Compound & Symmetry & System & Method & Remark & Result \\
\hline
Ca₄Pt & #10 & - & PBEsol & - & electronic density of states near the Fermi level (within about 0.2 eV) 0.670 states/eV per atom; VRH shear modulus G 7.98 GPa; aggregate Young's modulus Y (VRH) 21.18 GPa; ν (Hill average) 0.328; longitudinal wave velocity of the polycrystalline aggregate 3.050 km/s; polycrystalline transverse sound velocity 1.544 km/s \\
a-Zr₀.₈Al₀.₂O₁.₃₈N₀.₃₅/Ge & - & - & r2SCAN with hybrid band edges & a learned potential made the glass; this method failed its lab check & conduction band offset (CBO, Zr₀.₈Al₀.₂O₁.₃₈N₀.₃₅ minus Ge) 1.88 eV; valence band offset (VBO, barrier for holes from Ge into Zr₀.₈Al₀.₂O₁.₃₈N₀.₃₅) 1.919 eV \\
CuP₄Se₃I & #64 & - & r2SCAN+rVV10 & - & shortest P–P bond length 2.22 Å; nearest-neighbour Cu–P distance 2.24 Å; nearest-neighbour P–Se distance 2.24 Å; nearest-neighbour Cu–I distance 2.62 Å \\
Pt₇Ni & #225 & -2% uniaxial strain along [111] & HSEsol & - & electronic density of states near the Fermi level (within about 0.2 eV) 0.569 states/eV per atom; spin polarization near the Fermi level -4.37 %; largest local magnetic moment (spin contribution) 1.484 Bohr magnetons \\
barium hydride bromide & #129 & free holes & r2SCAN with spin–orbit coupling & - & Seebeck coefficient α for a doping density of 1e+18/cm³ at 300 K 529 μV K⁻¹; Seebeck coefficient α for a doping density of 1e+19/cm³ at 300 K 333 μV K⁻¹; Seebeck coefficient α for a doping density of 1e+20/cm³ at 300 K 154 μV K⁻¹; Seebeck coefficient α for a doping density of 1e+21/cm³ at 300 K 50 μV K⁻¹ \\
SrBOF₃ & #14 & - & r²SCAN & - & mean atomic volume 12 A^3/atom \\
ScFePd₆ & #225 & - & r²SCAN & - & nearest-neighbour Fe–Pd distance 2.77 Å; nearest-neighbour Sc–Pd distance 2.77 Å \\
baddeleyite (zirconium dioxide) & - & Sr_Zr-Sr_Zr pair & PBE0 & the host may rearrange around Sr_Zr–Sr_Zr(-2) & (-2/-4) defect level above the top of the valence band 2.46 eV \\
Cs₂GaSb₂ & #62 & - & r2SCAN+rVV10 & - & computed smallest valence-to-conduction band separation at the same k-point 1.18 eV; computed SOC-corrected band gap 1.16 eV \\
HfO2 & Pca21 & interstitial P, in the growth that favours it most & r2SCAN with HSE06 band edges & - & energy of formation for net charge -2 with the electron chemical potential at the VBM 14.99 eV; energy of formation for net charge -3 with the electron chemical potential at the VBM 18.48 eV \\
CsBaNbSe4 & P21/m & - & r2SCAN+rVV10 & - & nearest-neighbour Nb–Se distance 2.39 Å; nearest-neighbour Ba–Se distance 3.30 Å; nearest-neighbour Cs–Se distance 3.64 Å \\
YCu3Ga2 & Cmmm & - & r²SCAN & - & shear modulus G 64.7 GPa; tensile modulus 164 GPa; negative ratio of transverse to axial strain 0.26; density ρ 7.50 g/cc; inverse volume compressibility 116 GPa; universal anisotropy index A^U 0.09 \\
Hf2MoAu & P4/mmm & - & r²SCAN & - & worst-axis resistivity scaling figure of merit ρ0 × λ 11.1 ×10⁻¹⁶ Ω m² \\
NpRh₃H & #221 & Mössbauer signal from 237Np nuclei & r²SCAN & - & chemical isomer shift of neptunium with respect to NpAl₂ -30 mm/s \\
Pd₇CuP₂ & #139 & - & r²SCAN & - & plasma frequency ωp 4.50 eV; r.m.s. Fermi speed 5.10 ×10⁵ m/s; λ × ρ0 13.9 ×10⁻¹⁶ Ω m²; minimum plasma frequency 4.33 eV; maximum plasma energy ħω_p 4.84 eV; ρλ product along the best axis 12.8 ×10⁻¹⁶ Ω m² \\
HfIr₃(111) deposited on KLaTe₂(0001) & - & - & r2SCAN+rVV10 & - & closest atomic contact across the interface 3.26 Å; interfacial dipole 2.36 eV \\
NaY₁₁Zr₃TcO₂₄ & #1 & - & r²SCAN & - & shear modulus G 54 GPa; tensile modulus 144 GPa \\
SrRu₃O₉ & #11 & at 600 K & r²SCAN & - & κph 3.5 W/mK; κ_lat without phonon-isotope scattering 3.5 W/mK; κL at 100 nm grain size 2.9 W/mK; lattice contribution to the thermal diffusivity 1.1 mm²/s; CV 3.15 MJ/(m³ K); heat-capacity-weighted anharmonic linewidth (% of frequency) 4.9 \\
La₄Ag₃Zn & #25 & - & r²SCAN & - & magnetization 0.055 T; spin polarization at the Fermi level 22 % \\
Ge₂SiO₆ & #15 & Al_Si & r2SCAN with HSE06 band edges & further charges may be stable & E_ZPL (electron capture, initial charge 0) 3.53 eV; Franck–Condon shift for electron capture at charge 0 1.45 eV; average phonon energy ⟨ħω⟩ for electron trapping at a defect of charge 0 68 meV; lower bound on the HR factor for electron capture at charge 0 21.2; classical energy barrier to non-radiative electron capture by the defect in charge state 0 0.75 eV; luminescence band maximum for radiative capture of an electron by the defect with charge 0 2.08 eV \\
Ag₄ZnAl₂ & #166 & - & r²SCAN & - & reflectance at 450 nm 56 %; reflectance at 550 nm 57 %; reflectance at 633 nm 72 %; reflectance at 650 nm 77 % \\
amorphous Hf91Sc9 oxynitride with 7% N & - & - & r2SCAN+rVV10 & a learned potential made the glass & mean Born effective charge of hafnium 4.97 e; mean Born effective charge of nitrogen -3.09 e; mean Born effective charge of oxygen -2.54 e; mean Born effective charge of scandium 3.79 e \\
Hf₅Ru₄Pd & #123 & - & r²SCAN & - & Fermi-level DOS including spin-orbit effects 0.46 per eV per atom \\
K2MgCdAs2 & P-4m2 & - & PBEsol & - & bulk modulus B0 29 GPa \\